Computed values

formula  symmetry  functional  remark  result
SrPdGa  P6̄m2, #187  SevenNet-l3i5 (machine-learned potential)  -  unit cell volume 76.14 Å³; number of formula units Z 1
TiSiC₂  P3m1, #156  SCAN  -  unit cell volume (4 atoms) 46.53 Å³
ThRhAs  P4/nmm, #129  DFT (r2SCAN)  -  unit cell volume 135.6 Å³; number of formula units Z 2
FeRuRhGe  F-43m  vdW-DF2  -  unit cell volume 236.4 Å³; number of atoms in the cell 16; volume per atom 14.77 Å³
OsInO₄  P2₁/c, #14  DFT (PBEsol)  -  unit cell volume (12 atoms) 140.7 Å³; volume per atom 11.72 Å³
NaSb  F-43m  DFT (r2SCAN)  -  unit cell volume 335.2 Å³; number of formula units Z 4
Sc6Cu4AlIn  I4/mmm  HISS  -  unit cell volume 445.7 Å³; number of atoms in the cell 24; volume per atom 18.57 Å³
Fe₃Ni₂  I4/mmm, #139  DFT (PBEsol)  -  unit cell volume (Z = 2) 109.1 Å³; volume per atom 10.91 Å³
BaAg2ZnGe  Imm2  PET-OMat-S (machine-learned potential)  doubtful: it relaxed to a cell whose proportions differ from the given one's by over 8%  unit cell volume 240.5 Å³; number of formula units Z 2; volume per atom 24.05 Å³
Ga₂Te₅  I4/m, #87  r²SCAN+D4  -  unit cell volume 444.9 Å³; number of atoms in the cell 14
ZrSe₂  R3̄m, #166  rev-vdW-DF2  -  unit cell volume (hexagonal axes) 233.8 Å³; number of atoms in the cell 9
AsF3  Ama2  rVV10  -  unit cell volume 258.4 Å³; number of formula units Z 4; volume per atom 16.15 Å³
Sc₂Fe₃Co  P4₃32, #212  DFT (r2SCAN)  -  unit cell volume 347.0 Å³; number of atoms in the cell 24
AgCuAl₂  P4mm, #99  DFT (PBEsol)  -  unit cell volume (4 atoms) 59.42 Å³
Pb₃Sn₂S₃Se₂  I4mm, #107  hybrid DFT (HSE06)  -  unit cell volume 545.8 Å³; number of atoms in the cell 20; volume per atom 27.29 Å³
Zn3BeS4  I-42m  DFT (r2SCAN)  -  unit cell volume (16 atoms) 290.4 Å³; volume per atom 18.15 Å³
Mn₂Ni₃Pt₂  C2/m, #12  DFT (r2SCAN)  -  unit cell volume 180.6 Å³; number of atoms in the cell 14; volume per atom 12.90 Å³
Ti₂WGe₆  C222, #21  DFT (r2SCAN)  -  unit cell volume 278.1 Å³; number of formula units Z 2; volume per atom 15.45 Å³
Ti2Mo5Co  Pmmm  DFT (PBEsol)  -  unit cell volume 117.4 Å³; number of formula units Z 1
PaScOs2  Fm-3m  DFT (r2SCAN)  -  unit cell volume (Z = 4) 299.5 Å³
Li₄Sn₃V₅O₁₆  P1, #1  DFT (r2SCAN)  -  unit cell volume 300.4 Å³; number of atoms in the cell 28; volume per atom 10.73 Å³
ordered TiGe₀.₅Si₁.₅  Amm2, #38  DFT (r2SCAN)  -  unit cell volume 175.9 Å³; number of atoms in the cell 12
K₂AuCuSe₂  C2/m, #12  DFT (PBEsol)  -  unit cell volume (Z = 2) 369.0 Å³
anatase TiO₂  -  GFN1-xTB (tight binding)  -  unit cell volume 122.1 Å³; number of formula units Z 4
Sr2ScBiO6  I4/m  DFT (r2SCAN)  -  unit cell volume (20 atoms) 276.1 Å³; volume per atom 13.81 Å³
MoF₃  R3̄c, #167  BLYP  not the ground state  unit cell volume (hexagonal axes) 345.0 Å³; number of formula units Z 6
CoRh₃Sb₄S₄  R3, #146  DFT (PBEsol)  -  unit cell volume (hexagonal axes) 630.7 Å³; number of formula units Z 3; volume per atom 17.52 Å³
CaMgFe₄O₈  R3m, #160  PET-OMat-S (machine-learned potential)  -  unit cell volume (hexagonal axes) 495.3 Å³; number of atoms in the cell 42
BaS₂  C2/c, #15  PET-OMAD-S (machine-learned potential)  -  unit cell volume (12 atoms) 341.3 Å³; volume per atom 28.44 Å³
HfMoPtS₆  P3m1, #156  vdW-DF3-opt2  -  unit cell volume (Z = 1) 174.1 Å³
CaYZn₂  Fm3̄m, #225  DFT (PBEsol)  -  unit cell volume (16 atoms) 357.5 Å³; volume per atom 22.35 Å³
LiInS₂  Pna2₁, #33  DFT (r2SCAN)  -  unit cell volume (Z = 4) 366.4 Å³; volume per atom 22.90 Å³